Compound  Space group  Method  States at the Fermi level [per eV per atom]
TiRhIrIn  F-43m  r2SCAN  0.51
LaY5Se6  C2/m  r2SCAN  0.53
Gd2YCuAl3Si2  Amm2, No. 38  r2SCAN  0.41
Dy3Cu4Ge4  Immm, No. 71  r2SCAN  0.19
ZrPdAl  Cmcm, No. 63  r2SCAN  0.69
CaCu2Ge2  P4/nmm  r2SCAN  0.35
MnCr4Te8  R-3m, No. 166  r2SCAN+rVV10  0.32
Tb4Co3Ga16  P4/mmm, No. 123  r2SCAN  0.16
HfPd2Ga2  Pmmn, No. 59  r2SCAN  0.42
Pt4Cu3  R3, No. 146  r2SCAN  0.83
Ca2Pt3Al4Si  P-4m2, No. 115  r2SCAN  0.42
Y3PdIn3Si2  P-62m, No. 189  r2SCAN  0.42